Within r2SCAN, Au$_7$Pt$_3$ (Amm2) is found to have a DOS within ~0.2 eV of E$_F$ of 0.436 states/eV per atom. α-O$_4$Sr$_2$V (I4/mmm) (-1.5% (100) biaxial strain) was studied in PBEsol, where its DOS within ~0.2 eV of E$_F$ equals 0.336 states/eV per atom, its spin polarisation in the vicinity of the Fermi level equals 82.99 %, its largest single-site spin moment (m$_{max}$) equals 0.731 Bohr magnetons, its ΔE vs. the undeformed cell equals 5.793 meV/atom and its mean in-plane normal stress in the tension-positive convention equals -4.605 GPa. Within HSE12, the (10$\bar{1}$0) surface plane of Cu$_5$Rh (R32) (3.8-Å-thick slab) is found to have a DOS within ~0.2 eV of E$_F$ of 0.288 states/eV per atom. Within HSEsol+SOC, Mo3Ru (Immm) is found to have a DOS within ~0.2 eV of E$_F$ of 0.657 states/eV per atom and an average Fermi velocity of 5.371 10⁵ m/s. Within r2SCAN, Al$_2$CoPt (P2$_1$) (under uniaxial strain of +1.5% in the [100] direction, other dimensions fixed) is found to have a DOS within ~0.2 eV of E$_F$ of 0.236 states/eV per atom, a spin polarisation in the vicinity of the Fermi level of -19.31 % and a largest single-site spin moment (m$_{max}$) of 1.196 Bohr magnetons. Within optB88-vdW, Ti2Fe3Al (P4/mmm) (+1% uniaxial strain along [001]) is found to have a DOS within ~0.2 eV of E$_F$ of 0.898 states/eV per atom. Within PBEsol, TiPd2Zn3 (P4mm) is found to have a DOS within ~0.2 eV of E$_F$ of 0.537 states/eV per atom, a spin polarisation in the vicinity of the Fermi level of -5.71 %, a G$_{Hill}$ of 32.98 GPa, a Hill-averaged Young's modulus of 91.84 GPa, an elastic constant C$_{11}$ of 152.4 GPa and an elastic constant C$_{12}$ of 147.7 GPa. Sc$_2$Se (P4/nmm) (at the lattice parameters of Sc$_2$S) was studied in TM, where its DOS within ~0.2 eV of E$_F$ equals 0.758 states/eV per atom. Within vdW-DF3-opt2, Cu3AsSe4 (P-43m) (at 0.5 GPa) is found to have a DOS within ~0.2 eV of E$_F$ of 0.445 states/eV per atom. Within r2SCAN, CoLa$_2$Ni$_4$Si$_3$ (P$\bar{4}$m2) is found to have a DOS within ~0.2 eV of E$_F$ of 0.729 states/eV per atom, a spin polarisation in the vicinity of the Fermi level of -15.35 % and a largest single-site spin moment (m$_{max}$) of 1.941 Bohr magnetons. PdSb$_2$ (Pnnm) was studied in SCAN, where its DOS within ~0.2 eV of E$_F$ equals 0.354 states/eV per atom. Within r2SCAN, TiAl5TaRe2 (Cm) is found to have a DOS within ~0.2 eV of E$_F$ of 0.485 states/eV per atom. Within BLYP, PtTi4Al5 (P4/m) (+1.2% uniaxial strain along [001]) is found to have a DOS within ~0.2 eV of E$_F$ of 0.606 states/eV per atom. Within PBEsol, the (110) surface plane of Hf$_3$Se$_4$ (C2/m) (13.7-Å-thick slab) is found to have a DOS within ~0.2 eV of E$_F$ of 0.542 states/eV per atom. CCr (Cmcm) was studied in SCAN+rVV10, where its DOS within ~0.2 eV of E$_F$ equals 0.549 states/eV per atom and its average Fermi velocity equals 3.815 10⁵ m/s. CaGa$_3$Rh (I4mm) was studied in HSE06, where its DOS within ~0.2 eV of E$_F$ equals 0.425 states/eV per atom. Within PBEsol, Pd$_2$YZn$_3$ (P6/mmm) (at the lattice parameters of YPd$_2$Al$_3$) is found to have a DOS within ~0.2 eV of E$_F$ of 0.586 states/eV per atom. In$_2$Ir$_2$PdTi$_3$Zn (Amm2) was studied in r2SCAN, where its DOS within ~0.2 eV of E$_F$ equals 0.493 states/eV per atom. Within optB86b-vdW, MoNbTa (Imma) is found to have a DOS within ~0.2 eV of E$_F$ of 0.480 states/eV per atom. Within PBEsol, CoPd$_2$PtSi$_5$ (P3m1) is found to have a DOS within ~0.2 eV of E$_F$ of 0.389 states/eV per atom. ordered Ga$_{0.5}$Al$_{0.5}$Ni (Fm$\bar{3}$m) was studied in HSE06, where its DOS within ~0.2 eV of E$_F$ equals 0.296 states/eV per atom and its average Fermi velocity equals 10.29 10⁵ m/s. Within PBEsol, MgScZn$_4$ (Pmmm) is found to have a DOS within ~0.2 eV of E$_F$ of 0.448 states/eV per atom, a G$_{Hill}$ of 43.22 GPa, a Hill-averaged Young's modulus of 108.8 GPa, a Poisson's ratio (Voigt–Reuss–Hill average) of 0.259, a longitudinal sound velocity v$_l$ (polycrystalline) of 4.888 km/s and an isotropic aggregate V$_S$ of 2.788 km/s. Within r²SCAN+D3(BJ)-ATM, LaAuZnAs2 (P3m1) is found to have a DOS within ~0.2 eV of E$_F$ of 0.043 states/eV per atom. The (010) surface of LaYCo2 (Amm2) (10.0 Å film) was studied in OFR2, where its DOS within ~0.2 eV of E$_F$ equals 1.023 states/eV per atom. MnCu5Sb (P4/mmm) was studied in HSE06, where its DOS within ~0.2 eV of E$_F$ equals 0.270 states/eV per atom, its spin polarisation in the vicinity of the Fermi level equals -5.94 % and its largest single-site spin moment (m$_{max}$) equals 4.235 Bohr magnetons. Ag$_3$CuSe$_2$ (R32) was studied in LDA, where its DOS within ~0.2 eV of E$_F$ equals 0.048 states/eV per atom. In$_3$S$_2$Se$_2$ (C2/m) was studied in SG4, where its DOS within ~0.2 eV of E$_F$ equals 0.195 states/eV per atom. The (101) surface of VWSi4 (P4/mmm) (8.8 Å film) was studied in LDA, where its DOS within ~0.2 eV of E$_F$ equals 0.620 states/eV per atom. BaCuAs2 (Cmcm) (on the lattice of BaPdAs2) was studied in LDA, where its DOS within ~0.2 eV of E$_F$ equals 0.348 states/eV per atom. Within LDA, LaRuSi (P4/nmm) is found to have a DOS within ~0.2 eV of E$_F$ of 0.729 states/eV per atom. The (10$\bar{1}$0) surface plane of Cu$_2$In$_3$Mg$_3$Rh (P$\bar{6}$2m) (13.1-Å-thick slab) was studied in HISS (remark: doubtful), where its DOS within ~0.2 eV of E$_F$ equals 0.379 states/eV per atom. Within mBEEF, HfRu2In (P4/mmm) is found to have a DOS within ~0.2 eV of E$_F$ of 0.507 states/eV per atom and an average Fermi velocity of 4.616 10⁵ m/s.